Crystal & Space group & Case & Method & Remark & Result \\
\hline
half-Heusler HfRhSb & - & - & DFT (r2SCAN) & - & maximum Pockels coefficient r$_{max}$ 0.35 pm/V; maximum electro-optic figure of merit n³r 19.5 pm/V; max. EO figure of merit n³r/ε$_{r}$ (ε$_{r}$ parallel to the field) 0.95 pm/V; refraction index 3.817 \\
glassy indium zinc silicon tin oxide (In$_{0.54}$Zn$_{0.34}$Si$_{0.06}$Sn$_{0.06}$O$_{1.39}$) & - & - & r²SCAN+rVV10 & a learned potential made the glass; this method failed its lab check; its conductivities tend to be low & AF thermal conductivity at 300 K 0.742 W m-1 K-1; thermal diffusivity at 300 K 0.295 mm²/s \\
orthorhombic GaSc$_{2}$Te & Cmcm & - & DFT (r2SCAN) & - & DOS at E$_{F}$ with SOC 0.69 per eV per atom \\
hexagonal Co$_{3}$Ni & P6$_{3}$/mmc & - & DFT (r2SCAN) & - & site magnetic moment (max.) 1.94 Bohr magnetons; saturation magnetisation μ_0M_s 1.67 T; magnitude of the spin polarization at the Fermi level 48 %; magnetic energy difference ΔE = E$_{other}$ − E$_{FM}$ (lowest-energy other order) 122 meV per magnetic atom \\
Ba2 O6 Pr1 Sb1 & No. 148 & - & DFT (r2SCAN) & - & Sb 5p electron count per atom (filled states) 1.1; centroid of the occupied Sb 5p PDOS (E$_{VBM}$ = 0) -3.72 eV; O 2p electron count per atom (filled states) 5.1; centroid of the occupied O 2p PDOS (E$_{VBM}$ = 0) -1.45 eV \\
hexagonal Ba$_{2}$Bi$_{2}$OZn$_{2}$ & P6$_{3}$/mmc & 300 K & r²SCAN+rVV10 & - & cutoff frequency for 50% of the phonon heat transport in 100 nm grains 51 cm⁻¹; cutoff frequency for 90% of the phonon heat transport in 100 nm grains 90 cm⁻¹ \\
tetragonal BaGa$_{4}$Pt$_{3}$ & P4/mmm & - & DFT (r2SCAN) & - & mean atomic volume 19.9 Å3/atom \\
monoclinic SbSe$_{3}$Sn$_{2}$Y$_{6}$ & C2/m & - & r²SCAN+rVV10 & - & 46 component of the elastic stiffness tensor in Voigt notation -11.7 GPa \\